Simulation summary

We ran r²SCAN+rVV10 on triclinic C8H14O4 (P1, #1) and found that its second-order elastic constant C44 is 5.3 GPa, its second-order elastic constant C55 is 5.9 GPa, its second-order elastic constant C66 is 7.4 GPa, its second-order elastic constant C14 is 0.5 GPa, its second-order elastic constant C15 is 1.0 GPa and its second-order elastic constant C16 is 0.4 GPa.